Simulation summary

| crystal | symmetry | system | theory | result |
|---|---|---|---|---|
| hexagonal Tb$_3$WO$_6$(BO$_3$) | P6$_3$ | nitrogen replacing oxygen, 6c lattice site at (0.13, 0.62, 0.22) in reduced coordinates | r2SCAN with HSE06 band edges | emission width at 300 K (electron capture at charge 0) 0.71 eV |
| rhombohedral thallium gadolinium sulfide (TlGdS$_2$) | R$\bar{3}$m | - | r2SCAN+rVV10 | formation energy -1.69 eV per atom |